Computed values

vacancy-ordered double perovskite Cs2SnBr6 in Fm-3m | rSCAN | conventional cell volume (36 atoms): 1318 Å³ | volume per atom: 36.61 Å³
CdSeTeZn in Pmm2 | rev-vdW-DF2 | unit cell volume: 118.3 Å³ | number of formula units Z: 1